Simulation summary

Crystal	Symmetry	Method	Result
TaHfCN	R3m	PBE	conventional cell volume (hexagonal axes, Z = 3) 136.5 Å³
C10H8I2N2Pt	C2/c	r²SCAN+rVV10	conventional cell volume 1163 Å³; number of formula units Z 4
hexagonal Na3Sb	P63/mmc	PBEsol	conventional cell volume 230.0 Å³; number of formula units Z 2
Sc2BiSbSe4Te2	Cm	PBE+D3(BJ)	conventional cell volume 530.2 Å³; number of formula units Z 2
Nb	Im-3m	GFN1-xTB (tight binding)	conventional cell volume 38.11 Å³; number of atoms in the cell 2
PbSWO6	P3	r²SCAN	conventional cell volume 132.4 Å³; number of formula units Z 1; volume per atom 14.72 Å³
CsSc(HPO4)2	P21/c	r²SCAN	conventional cell volume (56 atoms) 724.1 Å³
Hf4Co2SnSb	P-1	PBEsol	conventional cell volume (Z = 2) 302.0 Å³